Calculated properties

We ran r2SCAN+rVV10 shifted to the HSE06 gap on C14H12BrClOS in P1 and found that its refractive index at 589 nm (at 59° from a) is 1.79, its refractive index at 589 nm (at 31° from b) is 1.82 and its refractive index at 589 nm (at 20° from c) is 1.93.
When trigonal BaMnPtO<sub>6</sub> in P312 is calculated with PBEsol+U (remark: doubtful: the moment doesn't fit the electron count, so bands are partly filled on this k-mesh), the largest spin moment on one atom is 2.885 μB.
We ran r2SCAN+rVV10 on monoclinic La<sub>4</sub>NSe<sub>2</sub>S in P2/m and found that its unscreened plasma energy of free electrons is 2.87 eV, its least unscreened plasma energy over polarisations is 2.39 eV, its lowest plasmon is 2.02 eV, its width of clear window above plasmon is 0.00 eV, its plasmonic quality −ε1/ε2 at 633 nm is 0.39 and its sunlight absorbed by an opaque piece is 55 %.
We ran r2SCAN on tetragonal TiV<sub>5</sub>Mo<sub>4</sub> in P4/mmm and found that its interband ε2 (0.5 eV) is 127, its interband ε2 (0.75 eV) is 74, its interband ε2 (1 eV) is 51, its interband ε2 (1.25 eV) is 32, its interband ε2 (1.5 eV) is 27 and its interband ε2 (2 eV) is 26.